Compound & Symmetry & Method & Donor level depth E$_C$ − E$_D$ (hydrogenic model) [meV] & Orbit radius of a donor electron in the hydrogenic model [Å] & ε$_{static}$ (point-charge screening) \\
\hline
tetragonal InS$_6$Sc$_3$ & I4$_1$/amd & r2SCAN & 36.5 & 15.0 & 13.1 \\